DFT results

* orthorhombic OsCo (Pmma): r2SCAN unit cell volume (Z = 2) 49.08 Å³
* ZnAl2B6 (P6/mmm): HSE06 unit cell volume (Z = 1) 77.70 Å³
* LuMnO3 (Pnma): PBE unit cell volume (20 atoms) 223.4 Å³, volume per atom 11.17 Å³
* tetragonal Sc4AsSe3 (I4/mmm): PET-OMat-S (machine-learned potential) unit cell volume (Z = 2) 330.2 Å³
* zinc-blende SiGe (F-43m): PBEsol unit cell volume 170.0 Å³, number of formula units Z 4
* KBe2AlF8 (R-3m): r2SCAN unit cell volume (hexagonal axes, 36 atoms) 493.6 Å³
* orthorhombic SnCu2La2 (Immm): BEEF-vdW unit cell volume 245.2 Å³, number of formula units Z 2, volume per atom 24.52 Å³
* cubic In3AlAs4 (P-43m): PET-MAD-S 1.6 (machine-learned potential) unit cell volume 215.3 Å³, number of formula units Z 1, volume per atom 26.91 Å³
* rhombohedral PaKN2 (R-3m): r2SCAN unit cell volume (hexagonal axes) 214.7 Å³, number of formula units Z 3, volume per atom 17.89 Å³
* tetragonal CuBiOSe (P4/nmm): HSE06+D3 unit cell volume 131.1 Å³, number of atoms in the cell 8, volume per atom 16.39 Å³
* rhombohedral Tl2SrO2 (R-3m): r2SCAN+D3(BJ) unit cell volume (hexagonal axes, 15 atoms) 309.7 Å³
* Bi3SbSeTe5 (R3m): PET-OMat-S+D3(BJ) (machine-learned potential) unit cell volume (hexagonal axes) 975.2 Å³, number of formula units Z 3
* hexagonal ScB3C3 (P-62m): r2SCANh unit cell volume 71.68 Å³, number of formula units Z 1
* monoclinic Ta2ZnO6 (C2/m): r2SCAN unit cell volume 219.9 Å³, number of formula units Z 2
* orthorhombic LaScO3 (Pnma): r2SCAN+D3(BJ)-ATM unit cell volume 264.7 Å³, number of atoms in the cell 20
* YAuAl (Pnma): PBEsol unit cell volume (Z = 4) 242.9 Å³